DFT results

tetragonal AgMgO2 in P4_2/mmc was studied in a test of r2SCAN's magnetic order (no splitting calculated), where its HSE06 mean altermagnetic band splitting equals 0.000 eV. Within a test of r2SCAN+rVV10's magnetic order (no splitting calculated), triclinic CuCdCl4·4H2O in P-1 is found to have a HSE06 mean altermagnetic band splitting of 0.000 eV. monoclinic Mn2TeO6 in P2_1/c was studied in a test of r2SCAN+U's magnetic order (no splitting calculated), where its HSE06 mean altermagnetic band splitting equals 0.000 eV. Within a study of an altermagnet's splitting in HSE06 (with r2SCAN+U's k-mesh correction), orthorhombic V2SiO5 in Fddd (remark: from a coarse k-mesh) is found to have a HSE06 mean altermagnetic band splitting of 0.049 eV. Within a test of r2SCAN+U's magnetic order (no splitting calculated), monoclinic Li2Fe3SbO8 in Cc is found to have a HSE06 mean altermagnetic band splitting of 0.000 eV. Within a study of an altermagnet's splitting in HSE06 (with r2SCAN+rVV10's k-mesh correction), α-manganese monotelluride in P6_3/mmc is found to have a HSE06 mean altermagnetic band splitting of 0.261 eV. monoclinic Co2Ga2Se2S3 in C2 was studied in a study of an altermagnet's splitting in HSE06 (with r2SCAN's k-mesh correction), where its HSE06 mean altermagnetic band splitting equals 0.068 eV. tetragonal Tl2FeVS4 in P4_222 was studied in a study of an altermagnet's splitting in HSE06 (with r2SCAN's k-mesh correction) (remark: from a coarse k-mesh), where its HSE06 mean altermagnetic band splitting equals 0.094 eV.